| Crystal | Space group | Functional | Result |
|---|---|---|---|
| zinc-blende CdTe | F-43m | MS2 | conventional cell volume (8 atoms) 273.8 Å³; volume per atom 34.23 Å³ |
| Y3Ni2IrAl3 | P-62m | DFT-r2SCAN | unit cell volume (9 atoms) 167.3 Å³; volume per atom 18.59 Å³ |
| LaSc2FeO6 | R3 | PET-OMat-S (machine-learned potential) | cell volume (hexagonal axes) 381.1 Å³; number of atoms in the cell 30 |
| HfZrSn2O6 | P21/m | r2SCAN+rVV10 | volume of the conventional unit cell 293.4 Å³; number of formula units Z 2; volume per atom 14.67 Å³ |
| NiAu2Zn | P4/mmm | rMS-RPBEl | cell volume V (Z = 1) 58.06 Å³ |
| RbKAuAs | Ama2 | DFT-PBEsol | cell volume (16 atoms) 485.6 Å³ |
| titanium(IV) oxide (TiO2) | P3121 | MACE-MPA-0 (machine-learned potential) | unit cell volume 177.5 Å³; number of formula units Z 3 |
| Ba3Zn3N4 | C2/m | DFT-r2SCAN | unit-cell volume 369.4 Å³; number of atoms in the cell 20 |
| alpha-ScHO2 | Pnma | DFT-PBE | unit cell volume 161.8 Å³; number of atoms in the cell 16 |
| Li16Cu5Ge5Te3 | R3m | DFT-r2SCAN | cell volume (hexagonal axes) 1380 Å³; number of atoms in the cell 87; volume per atom 15.86 Å³ |
| B2 PdCu | - | mBEEF | unit-cell volume 26.22 Å³; number of atoms in the cell 2; volume per atom 13.11 Å³ |
| rhenium nitride tetrachloride (ReNCl4) | I4 | rev-vdW-DF2 | cell volume 271.4 Å³; number of atoms in the cell 12 |
| MgZn2O3 | Cmc21 | PET-MAD-S 1.6 (machine-learned potential) | conventional cell volume (Z = 4) 283.3 Å³ |
| IrPtBe4 | P6222 | DFT-r2SCAN | volume of the conventional unit cell 184.3 Å³; number of formula units Z 3 |
| LiMg7Mo16O32 | P1 | r2SCAN+U | unit cell volume 675.4 Å³; number of formula units Z 1 |
| Ti2CSi | P63/mmc | mBEEF | volume of the unit cell (Z = 2) 101.7 Å³ |